Calculated properties

formula & symmetry & system & method & remark & Seebeck coefficient at room temperature and a carrier concentration of 1e+18 cm⁻³ [uV/K] & Seebeck coefficient at room temperature and a carrier concentration of 1e+19 cm⁻³ [uV/K] & Seebeck coefficient at room temperature and a carrier concentration of 1e+20 cm⁻³ [uV/K] & Seebeck coefficient at room temperature and a carrier concentration of 1e+21 cm⁻³ [uV/K] \\
\hline
monoclinic yttrium carbodiimide & C2/m & holes & HSE06 + spin-orbit coupling & - & 625 & 427 & 232 & 68 \\
C6H4BrCu2N5 & Cc & holes & r²SCAN + spin-orbit coupling & The undoped crystal's own electrons and holes change the coefficient by 10 μV/K or more up to 10¹⁸ per cm³ at 900 K, and the second set's often at heavier doping and lower temperature too. Those values hang on the gap, and on giving electrons and holes the same relaxation time. r2SCAN usually makes a gap too narrow & 674 & 476 & 278 & 85 \\
orthorhombic Ca2PN3 & Cmce & electron transport & r²SCAN + spin-orbit coupling & - & -452 & -260 & -118 & -58 \\
SrHf(AsO4)2 & C2/m & electrons & r²SCAN + spin-orbit coupling & - & -562 & -365 & -179 & -39 \\